When RuNiSi₂ (Cm, No. 8) is calculated with r2SCAN, the unit cell volume (8 atoms) is 95.83 Å³ and the volume per atom is 11.98 Å³.
We ran r2SCAN on ZnHfN₂ (P6₃mc, No. 186) and found that its volume of the unit cell is 96.48 Å³, its number of formula units Z is 2 and its volume per atom is 12.06 Å³.
When Mg₄Rh₃Pt (I4/mmm, No. 139) is calculated with r2SCAN, the unit cell volume (16 atoms) is 237.8 Å³.
When beta-Si₃N₄ is calculated with PET-OMAD-S+D3(BJ) (machine-learned potential), the cell volume is 144.9 Å³, the number of formula units Z is 2 and the volume per atom is 10.35 Å³.
We ran PET-OMat-S (machine-learned potential) on Ag3Cu3SnSb (Pmm2) and found that its cell volume V is 138.8 Å³ and its number of atoms in the cell is 8.
When HfTa₂W₃C₆ (P4/mmm, No. 123) is calculated with PET-MAD-S 1.6 (machine-learned potential), the conventional cell volume (12 atoms) is 130.2 Å³.
We ran r2SCAN on Ag4(SO4)Te (P213) and found that its unit-cell volume (Z = 4) is 668.0 Å³.
When ZnNiF₆ (P3̄1c, No. 163) is calculated with r2SCAN+rVV10, the unit cell volume is 195.5 Å³ and the number of atoms in the cell is 16.
When YSc₅N₆ (Pmmm, No. 47) is calculated with r2SCAN, the volume of the unit cell (Z = 1) is 144.3 Å³.
When Cu2In (Cmcm) is calculated with LDA, the volume of the unit cell (12 atoms) is 172.1 Å³.
When Ge₂SeS₃ (Cm, No. 8) is calculated with r2SCAN+rVV10, the cell volume V is 320.4 Å³ and the number of formula units Z is 2.
We ran r2SCANh on GdN (Fm3̄m, No. 225) and found that its unit cell volume (8 atoms) is 123.2 Å³.
When Mg3BiSb (C2/m) is calculated with PET-OMAD-S (machine-learned potential), the conventional cell volume is 531.9 Å³ and the number of atoms in the cell is 20.
When Ni2Cu2In3Sn (Pmm2) is calculated with PET-OMat-S (machine-learned potential), the volume of the conventional unit cell is 138.5 Å³ and the number of atoms in the cell is 8.
We ran r2SCAN+rVV10 on PdAl (R3̄m, No. 166) and found that its unit-cell volume (hexagonal axes, 6 atoms) is 84.61 Å³.
When LaYPd₅Si₂ (P4/mmm, No. 123) is calculated with r2SCAN, the cell volume (9 atoms) is 159.8 Å³.
We ran MS-PBEl on Ta2Cu (I4/mcm) and found that its conventional cell volume is 188.0 Å³ and its number of atoms in the cell is 12.
We ran PET-OMat-S (machine-learned potential) on PbMg₂ZnTe₄ (Pmm2, No. 25) and found that its volume of the unit cell is 289.5 Å³ and its number of atoms in the cell is 8.
When MgCo6P4 (P-6m2) is calculated with r2SCAN, the cell volume is 122.2 Å³, the number of atoms in the cell is 11 and the volume per atom is 11.11 Å³.
When Sr2CaGa8 (Immm) is calculated with r2SCAN, the cell volume V (Z = 2) is 497.6 Å³ and the volume per atom is 22.62 Å³.
We ran revPBE+D3 on LiAl(PO4)(OH) (P-1) and found that its conventional cell volume (Z = 2) is 160.9 Å³.
When InZrCN (P4/mmm, No. 123) is calculated with PBE, the unit cell volume is 53.14 Å³ and the number of atoms in the cell is 4.
When CsAgMoS₄ (I4̄, No. 82) is calculated with r2SCAN+rVV10, the volume of the unit cell (14 atoms) is 382.6 Å³ and the volume per atom is 27.33 Å³.
We ran BEEF-vdW on AlB2-type MgB₂ and found that its cell volume (3 atoms) is 28.74 Å³ and its volume per atom is 9.581 Å³.